[r2SCAN+D4] trigonal LiSrTlCl6 in P312, trigonal: lowest zone-center optical phonon frequency (negative if imaginary) = 10.13 1/cm, average ε∞ = 3.209, orientationally averaged refractive index in the long-wavelength limit = 1.791
[MACE-MPA-0 (machine-learned potential)] rhombohedral BaMg2Pt in R3m, rhombohedral: lowest zone-center optical phonon frequency (negative if imaginary) = 58.39 1/cm
[PET-OMat-S (machine-learned potential)] orthorhombic Mg3PbSe4 in Pmmm, orthorhombic: lowest zone-center optical phonon frequency (negative if imaginary) = 32.16 1/cm
[B3LYP] triclinic ZnTlAlSe3Te in P1, triclinic, under biaxial strain of -1% in the (001) plane: lowest zone-center optical phonon frequency (negative if imaginary) = 58.47 1/cm
[hybrid DFT (HSE06)] orthorhombic Rb2Na2MgZn3As4 in Fmm2, orthorhombic, P = 1.5 GPa: lowest zone-center optical phonon frequency (negative if imaginary) = 74.73 1/cm
[DFT (r2SCAN)] tetragonal BaMgZnGa2 in I-4m2, tetragonal, uniaxial strain ε = +2% along [110]: lowest zone-center optical phonon frequency (negative if imaginary) = 83.98 1/cm
[DFT-PBEsol] trigonal SnHgS2 in P3m1, trigonal, uniaxial strain ε = +1.5% along [11-20] (remark: doubtful: it relaxed to a cell whose proportions differ from the given one's by over 8%): lowest zone-center optical phonon frequency (negative if imaginary) = 19.05 1/cm
[hybrid DFT (HSE06)] TaCu2Al in P4/mmm: lowest zone-center optical phonon frequency (negative if imaginary) = 123.7 1/cm
[DFT (r2SCAN)] monoclinic Mg2Zn4TeSSe4 in C2/m, monoclinic, in the Mg2Cd4TeSSe4 lattice: lowest zone-center optical phonon frequency (negative if imaginary) = -120.4 1/cm
[optPBE-vdW] trigonal Ga3AlAs2Sb2 in P3m1, trigonal, under biaxial strain of -3% in the (11-20) plane: lowest zone-center optical phonon frequency (negative if imaginary) = 31.80 1/cm
[DFT (LDA)] BSi2As in I-42d, -0.5% biaxial strain in the (100) plane: lowest zone-center optical phonon frequency (negative if imaginary) = 148.4 1/cm
[MACE-MPA-0 (machine-learned potential)] orthorhombic Ru3CuAl4 in Pmmm, orthorhombic: lowest zone-center optical phonon frequency (negative if imaginary) = 109.6 1/cm